With r2SCAN+SOC, we obtain for perovskite SrHfS3 [Pnma] a undoped Seebeck coefficient with scattering by density of states (900 K) of -427 μV/K.
With DFT (r2SCAN), we obtain for Ti5FeSb3 [P63/mcm] a log moment slope with log volume of 2.73 and a hydrostatic bulk modulus of 119 GPa.